Calculated properties

compound & space group & functional & result \\
\hline
Nb7Ge & Pm-3, no. 200 & MS-PBEl & conventional cell volume (8 atoms) 140.7 Å³ \\
GaSiSe & R-3m, no. 166 & r2SCAN+rVV10 & conventional cell volume (hexagonal axes, 18 atoms) 416.9 Å³ \\
In5BN6 & P3m1, no. 156 & DFT (r2SCAN) & conventional cell volume 170.0 Å³; number of atoms in the cell 12 \\
AgZn2InSe4 & I-42m, no. 121 & DFT (r2SCAN) & conventional cell volume (Z = 2) 404.0 Å³ \\
TiMo2Si5Ge & C2, no. 5 & hybrid DFT (HSE06) & conventional cell volume (Z = 2) 245.9 Å³; volume per atom 13.66 Å³ \\
ScRh3 & Pm-3m, no. 221 & PET-OMat-S (machine-learned potential) & conventional cell volume 60.52 Å³; number of atoms in the cell 4 \\
NbTeSe & R3m & vdW-DF3-opt2 & conventional cell volume (hexagonal axes) 215.8 Å³; number of atoms in the cell 9 \\
SnZn3O4 & P3m1, no. 156 & AM05 & conventional cell volume (Z = 1) 106.3 Å³ \\